{"compound": "MnNbP2", "space_group": "Pnma", "method": "r²SCAN", "largest magnetic moment from the spin density integrated over an atomic sphere [μ_B]": 2.86, "energy difference E_non-AM − EAM between the most stable non-altermagnetic and altermagnetic orders [meV per magnetic atom]": -48}